Zr2MnCu in P4/mmm, (110) surface, 9.0 Å film | PBEsol | workfunction 4.11 eV